Computed values

| Compound | Symmetry | Functional | Result | measured |
|---|---|---|---|---|
| MnTiGeO6 | P4_2nm | r2SCAN with spin–orbit coupling | magnetic anisotropy constant -0.14 MJ/m³; magnetic anisotropy energy -0.076 meV per magnetic atom; spin magnetisation 0.40 T | - |
| V5Zn | Cmmm | r2SCAN with spin–orbit coupling | magnetic anisotropy constant 0.061 MJ/m³; magnetic anisotropy energy 0.010 meV per magnetic atom | - |
| Co2GaGe | P4/mmm | r2SCAN with spin–orbit coupling | magnetic anisotropy constant -0.15 MJ/m³; magnetic anisotropy energy -0.022 meV per magnetic atom; spin magnetisation 0.36 T | - |
| Sc2Mn | I4/mmm | r2SCAN with spin–orbit coupling | magnetic anisotropy constant -0.22 MJ/m³; magnetic anisotropy energy -0.090 meV per magnetic atom; spin magnetisation 0.39 T | - |
| FeCrO3 | R-3 | r2SCAN with spin–orbit coupling | magnetic anisotropy constant -0.55 MJ/m³; magnetic anisotropy energy -0.086 meV per magnetic atom; spin magnetisation 0.47 T | - |
| FeRuAl2 | P4/mmm | r2SCAN with spin–orbit coupling | magnetic anisotropy constant 1.58 MJ/m³; magnetic anisotropy energy 0.51 meV per magnetic atom | - |
| Ti3MnFe4 | P4/mmm | r2SCAN with spin–orbit coupling | magnetic anisotropy constant 0.82 MJ/m³; magnetic anisotropy energy 0.11 meV per magnetic atom; magnetic anisotropy field 2.4 T; magnetic hardness parameter 1.17; bound on the energy product 149 kJ/m³; spin magnetisation 0.87 T | - |
| Cr2PtN | Pmmn | r2SCAN with spin–orbit coupling | magnetic anisotropy constant 4.08 MJ/m³; magnetic anisotropy energy 0.60 meV per magnetic atom | - |
| MnFe5Co6 | Immm | r2SCAN with spin–orbit coupling | magnetic anisotropy constant 0.038 MJ/m³; magnetic anisotropy energy 0.0027 meV per magnetic atom; spin magnetisation 2.43 T | - |
| RaMnF4 | Cmc2_1 | r2SCAN with spin–orbit coupling | magnetic anisotropy constant 0.0034 MJ/m³; magnetic anisotropy energy 0.0021 meV per magnetic atom | - |
| ScTa2Fe3 | P4/mmm | r2SCAN with spin–orbit coupling | magnetic anisotropy constant 2.99 MJ/m³; magnetic anisotropy energy 0.55 meV per magnetic atom | - |
| Zr2V3Fe | R-3m | r2SCAN with spin–orbit coupling | magnetic anisotropy constant -0.72 MJ/m³; magnetic anisotropy energy -0.11 meV per magnetic atom; spin magnetisation 0.14 T | - |
| CoPt3 | Pmmm | r2SCAN with spin–orbit coupling | magnetic anisotropy constant 2.79 MJ/m³; magnetic anisotropy energy 1.0 meV per magnetic atom; magnetic anisotropy field 11 T; magnetic hardness parameter 2.96; bound on the energy product 79 kJ/m³; spin magnetisation 0.63 T | CoPt3 (Pm-3m): saturation magnetisation = 0.377 T; CoPt3 (phase not stated): magnetic anisotropy constant = 0.38 MJ/m³ (uniaxial perpendicular Ku, polycrystalline MBE film grown on silica at 300 C) |
| MgV2Rh3 | P4/mmm | r2SCAN with spin–orbit coupling | magnetic anisotropy constant 0.23 MJ/m³; magnetic anisotropy energy 0.060 meV per magnetic atom | - |
| Ce3Co11B4 | P6/mmm | r2SCAN with spin–orbit coupling | magnetic anisotropy constant -0.58 MJ/m³; magnetic anisotropy energy -0.070 meV per magnetic atom; spin magnetisation 0.39 T | saturation moment per atom = 0.271 μB (20 K, neutron diffraction) |
| CrFeB | Ima2 | r2SCAN with spin–orbit coupling | magnetic anisotropy constant 0.37 MJ/m³; magnetic anisotropy energy 0.032 meV per magnetic atom | - |